First-principles data

HSE06+SOC gives holes in cubic Th3P4 [No. 220] a maximum S²σ/τ at 300 K of 19 ×10¹⁰ W/(m K² s), a maximum S²σ/τ at 600 K of 49 ×10¹⁰ W/(m K² s) and a maximum S²σ/τ at 900 K of 77 ×10¹⁰ W/(m K² s).
r2SCAN meta-GGA predicts that cubic EuTiF6 [No. 225] has a magnetisation μ0M of 0.53 T.
r2SCAN meta-GGA gives tetragonal MnPd7As2Te2 [No. 139] a bare plasma frequency ωpl of 4.56 eV, a root-mean-square Fermi velocity of 6.12 ×10⁵ m/s, a product of electrical resistivity ρ and carrier mean free path λ of 15.8 ×10⁻¹⁶ Ω m², a minimum plasma frequency of 2.73 eV, a ħω_p (max) of 5.23 eV and a ρλ product along the best axis of 12.2 ×10⁻¹⁶ Ω m².
r2SCAN meta-GGA gives TaCo2B3 [Pnma] an elastic stiffness C44 of 208 GPa, an elastic stiffness C55 of 196 GPa and an elastic stiffness C66 of 216 GPa.
r²SCAN+rVV10 predicts that rhombohedral YInTe2 [No. 166] has a G-modulus of 22 GPa and a Young's modulus of elasticity of 54 GPa.
r2SCAN meta-GGA gives rhombohedral Pu2TeF4 [No. 166] a formation energy of -3.53 eV/atom.
r²SCAN+rVV10 predicts that rhombohedral Tl2HgPaI6 [No. 146] has a magnetisation μ0M of 0.025 T.
r2SCAN meta-GGA predicts that monoclinic CaPd2Bi2 [No. 11] has a formation energy of -0.55 eV/atom.
BLYP predicts that tetragonal AgPdSn2 [No. 123] has a density of states within about 0.2 eV of the Fermi energy of 0.404 states/eV per atom and an average vF of 7.699 10⁵ m/s.
HISS gives tetragonal Ca2AgSn [No. 123] a computed band gap Eg of 0.00 eV.
r2SCAN meta-GGA gives trigonal Ag25Bi3O18 [No. 147] a m* of holes parallel to the (001) plane of 8.7 m0 and a hole mass parallel to the c-axis of 7.8 m0.
r2SCAN meta-GGA gives TiNbCu [P4/nmm] a shortest Cu–Cu bond length of 2.59 Å, a nearest-neighbour bond length d(Ti–Cu) of 2.66 Å and a shortest Nb–Nb bond length of 2.78 Å.
r2SCAN meta-GGA gives hexagonal NaSb3F10 [No. 173] a static relative permittivity of 11.1.
r²SCAN+SOC gives holes in monoclinic Cu2ZnSiTe2Se2 [No. 5] (remark: The undoped crystal's own electrons and holes change the coefficient by 10 μV/K or more up to 10¹⁸ per cm³ at 600 K and up to 10¹⁹ at 900 K, and the second set's often at heavier doping and lower temperature too. Those values, of which some even have their sign reversed, hang on the gap, and on giving electrons and holes the same relaxation time. r2SCAN usually makes a gap too narrow. HSE06 gives these bands a gap of 1.24 eV) a maximum S²σ/τ at 300 K of 10 ×10¹⁰ W/(m K² s), a maximum S²σ/τ at 600 K of 35 ×10¹⁰ W/(m K² s) and a maximum S²σ/τ at 900 K of 60 ×10¹⁰ W/(m K² s).
Experimentally, KNO2 (phase not stated) has a density of 1.92 g/cm³ (298 K). r2SCAN meta-GGA gives monoclinic KNO2 [No. 14] a G-modulus of 5.9 GPa, a Young's modulus of elasticity of 15.5 GPa, a Poisson ratio (ν) of 0.32, a ρ of 2.01 g/cc, a bulk modulus B of 11.1 GPa and a Ranganathan–Ostoja-Starzewski anisotropy index of 4.8.
AM05 predicts that monoclinic Mg2CdHgZn2Te6 [No. 5] has a volume per atom of 32.7 A^3/atom.